DFT results

CsRb2Cl3 (No. 164) by r²SCAN => unit cell volume 193.6 Å³, number of atoms in the cell 6
Na3H(OH)2 (No. 40) by PBE => unit cell volume 430.1 Å³, number of atoms in the cell 32
cubic perovskite CdTiO3 (Pm-3m) by r²SCAN => unit cell volume 57.11 Å³, number of atoms in the cell 5
Al3GaSe6 (No. 8) by r²SCAN => unit cell volume 557.3 Å³, number of atoms in the cell 20
CsLiCl2 (No. 129) by HSE06 => unit cell volume 231.8 Å³, number of formula units Z 2
Ti3Pd4Si4 (Immm) by PET-OMat-S (machine-learned potential) => unit cell volume 335.3 Å³, number of atoms in the cell 22, volume per atom 15.24 Å³
CaLaPd2Si4 (No. 38) by HSE12 => unit cell volume (Z = 2) 304.2 Å³
titanium nitride fluoride (No. 59) by r2SCAN+rVV10 => unit cell volume (Z = 2) 68.16 Å³
Ca2CoPt3 (R-3m) by r²SCAN (remark: not the ground state) => unit cell volume (hexagonal axes, 18 atoms) 323.8 Å³
AlGa3Sb4 (P-43m) by PBE => unit cell volume 240.4 Å³, number of atoms in the cell 8
HgTl (No. 221) by PET-OMat-S (machine-learned potential) => unit cell volume 58.51 Å³, number of atoms in the cell 2
Pt3SeS5 (No. 146) by rVV10 => unit cell volume (hexagonal axes) 529.2 Å³, number of atoms in the cell 27
K2MgPb (No. 63) by r²SCAN => unit cell volume (Z = 4) 637.6 Å³
aluminum orthoborate (No. 182) by r²SCAN => unit cell volume 80.70 Å³, number of formula units Z 2
Pb3Zr2TiO9 (No. 156) by PBE => unit cell volume 213.9 Å³, number of formula units Z 1
In2Al3As5 (No. 119) by PET-OMAD-S (machine-learned potential) => unit cell volume (20 atoms) 497.8 Å³, volume per atom 24.89 Å³